Computed values

formula & space group & theory & states at the Fermi level [per eV per atom] \\
\hline
PtNi$_4$Y & F$\bar{4}$3m & r2SCAN & 1.02 \\
Pd$_{12}$Ca$_2$P$_7$ & P$\bar{3}$ & r2SCAN & 0.53 \\
Ti5Al2Sn & I4/mcm & r2SCAN & 0.77 \\
TiFe$_2$Te$_3$ & P2$_1$/m & r²SCAN+rVV10 & 0.22 \\
Al$_2$Rh$_2$Co$_2$MnTi & P$\bar{4}$m2 & r2SCAN & 0.18 \\
SnGaTi$_4$ & C2/m & r2SCAN & 0.57 \\
Sc$_4$Y$_3$ & Immm & r2SCAN & 1.09 \\
Pd$_7$Mg$_2$Sb$_2$ & Imm2 & r2SCAN & 0.33 \\
Bi$_2$Zn$_2$Ba & Pnma & r²SCAN+rVV10 & 0.021 \\
Ag$_5$Ca$_6$ & Immm & r2SCAN & 0.78 \\
Pd$_2$La$_2$SiP & P$\bar{6}$m2 & r2SCAN & 0.38 \\
RhMgTeO$_6$ & P$\bar{3}$1c & r2SCAN & 0.34 \\
UPtKS$_3$ & Cmcm & r2SCAN & 0.43 \\
Ga$_2$Zn$_5$Ca & Immm & r2SCAN & 0.22 \\
GaIn$_2$Au & R3m & r2SCAN & 0.34 \\
LaPd6Au6 & Immm & r2SCAN & 0.44 \\